First-principles data

r²SCAN with HSE06 band edges gives Y substituting for Mg (Y(Mg)) in rutile magnesium fluoride (growth conditions most conducive to defect formation) (remark: further charges may be stable) a defect formation energy E^f for a mid-gap Fermi level of -1.15 eV.
r²SCAN+rVV10 with HSE06 band edges predicts that Mg on Tb's site in Rb2TbScTe4 [P2/m] (in the growth that favours it most) (remark: further charges may be stable) has a defect formation energy E^f for a mid-gap Fermi level of 0.12 eV.
r²SCAN with HSE06 band edges predicts that N substituting for P (N(P)) in LaAs2P3 [P21/m, No. 11] (Wyckoff 2e, fractional coordinates (0.28, 0.25, 0.93), defect formation energy minimized over allowed chemical potentials) has a defect formation energy E^f for a mid-gap Fermi level of 1.38 eV.
r²SCAN+rVV10 with HSE06 band edges gives F on Se's site in TeSe5 [C2] (site 4c at 0.11 0.62 0.82, in the growth that favours it most) a defect formation energy E^f for a mid-gap Fermi level of 1.27 eV.
r²SCAN with HSE06 band edges predicts that C substituting for As (C(As)) in skutterudite cobalt triarsenide (growth conditions most conducive to defect formation) has a defect formation energy E^f for a mid-gap Fermi level of 3.20 eV.
r²SCAN with HSE06 band edges predicts that the In vacancy (V(In)) in Cu2InAlSe4 [I-42m, No. 121] (growth conditions most conducive to defect formation) (remark: further charges may be stable) has a defect formation energy E^f for a mid-gap Fermi level of 2.00 eV.
r²SCAN with HSE06 band edges gives the P vacancy (V(P)) in GaAl4P5 [Imm2, No. 44] (2b (0 0.5 0.75), allowed μ_i giving the lowest defect E_form) (remark: further charges may be stable) a defect formation energy E^f for a mid-gap Fermi level of 2.72 eV.
r²SCAN+rVV10 with HSE06 band edges gives interstitial H in β-HgS [F-43m] (in the growth that favours it most) a defect formation energy E^f for a mid-gap Fermi level of 0.36 eV.
r²SCAN with HSE06 band edges predicts that Sb on Rh's site in RhSbS3 [Pnma] (in the growth that favours it most) has a defect formation energy E^f for a mid-gap Fermi level of 0.62 eV.
r²SCAN with HSE06 band edges gives interstitial Ag (Ag(i)) in Ag10Si3S11 [P-1, No. 2] (growth conditions most conducive to defect formation) a defect formation energy E^f for a mid-gap Fermi level of 0.64 eV.